crystal; space group; case; theory; remark; result
Pr2NiZrO6; P21/c; -; r2SCAN+U; -; "Pr 5d orbital occupancy per atom 1.2; VBM-referenced center of mass of the occupied Pr 5d partial DOS -2.70 eV; Ni 3d orbital occupancy per atom 8.2; VBM-referenced center of mass of the occupied Ni 3d partial DOS -2.29 eV; Zr 4d orbital occupancy per atom 1.8; VBM-referenced center of mass of the occupied Zr 4d partial DOS -3.10 eV"
monoclinic Ni₃Mn₄Sc₂C₃; C2/c; -; DFT (r2SCAN); -; net magnetic moment μ 0.0 Bohr magnetons per atom
tetragonal SrFrAs; P4/nmm; -; r2SCAN+rVV10 shifted to the HSE06 gap; -; "calculated onset energy in excess of the band gap E_g 0.63 eV; direct absorption edge (α = 10 μm⁻¹) 2.36 eV; absorption coefficient at 589 nm from direct transitions 3.7 per μm; ideal PCE at 0.5 μm absorber thickness (direct transitions only) 14.3 %"
lead fluoride (110)/zinc telluride (110) junction; -; -; r2SCAN+rVV10 with HSE06 band edges; -; "valence-band edge of PbF₂ above that of ZnTe -3.08 eV; conduction-band edge of PbF₂ above that of ZnTe 0.318 eV"
Fm-3m Au(110) on Ama2 Sr2GeSe4(010), fit 2; -; -; r2SCAN+rVV10; this method failed a lab check: work of separation; work of separation W_sep 0.951 J/m^2
triclinic C₂₀H₁₂Br₂N₂; P1̄; -; r2SCAN+rVV10; -; "average net Bader charge per C atom 0.09 e; average net Bader charge per H atom 0.07 e; average net Bader charge per N atom -1.27 e; average net Bader charge per Br atom -0.09 e"
(111) beta-Y₂Si₂O₇ surface; C2/m; O termination above YO; DFT (r2SCAN); -; "filled surface-state level above E_v 0.20 eV; bulk CBM minus lowest unoccupied surface-state energy 0.41 eV; azimuthally averaged tensile surface stress -0.1 N/m"
Ca4Bi2O; I4/mmm; La on Ca's site, site 4e at 0 0 0.16; r2SCAN+rVV10 with HSE06 band edges; -; "E(+/0) - E_VBM 1.42 eV; E_CBM - E(+/0) 0.01 eV"
orthorhombic ordered YAlGe₀.₅Si₀.₅; Amm2; -; DFT (r2SCAN); metallic, and in good metals electrons carry most of the heat; "bulk/shear modulus ratio 1.39; v_l 6.20 km s⁻¹; S-wave velocity V_S 3.76 km s⁻¹; Debye velocity 4.15 km s⁻¹; Θ_D 456 K; lower limit of lattice thermal conductivity 1.0 W/mK"
Ba3(AsO4)2; R-3m; electrons; r2SCAN+SOC; -; "S at carrier concentration 1e+18 cm⁻³ and T = 600 K -477 μV K⁻¹; S at carrier concentration 1e+19 cm⁻³ and T = 600 K -282 μV K⁻¹; S at carrier concentration 1e+20 cm⁻³ and T = 600 K -113 μV K⁻¹"
tetragonal Ti₅Co₄Nb; P4/mmm; -; DFT (PBEsol); -; enthalpy of formation -0.3 eV per atom
tetragonal IrNi₃Ca₂As₄; P4̄m2; -; DFT (r2SCAN); -; "stiffness matrix element C11 161 GPa; stiffness matrix element C12 83.4 GPa; stiffness matrix element C13 93.3 GPa; stiffness matrix element C33 199 GPa; stiffness matrix element C44 52.3 GPa; stiffness matrix element C66 35.0 GPa"
BaBe2SnCl8; R-3; -; r2SCAN+rVV10 shifted to the HSE06 gap; -; "ordinary-ray index of refraction at a wavelength of 589 nm 1.94; c-axis refractive index at 589 nm 1.95"
(101) tetragonal Cu₂As surface; P4/nmm; Cu termination above Cu and As; DFT (r2SCAN); -; workfunction 4.6 eV
tetragonal Zn₃AgNi₂; P4/mmm; -; DFT (r2SCAN); -; "spectral width of the hyperbolic regime 0.00 eV; average interband ε₂ between 800 and 2500 nm 24"
YSc2Zn2; Cmcm; -; DFT (r2SCAN); -; "optical reflectivity R at 450 nm 48 %; optical reflectivity R at 550 nm 51 %; optical reflectivity R at 633 nm 51 %; optical reflectivity R at 650 nm 52 %"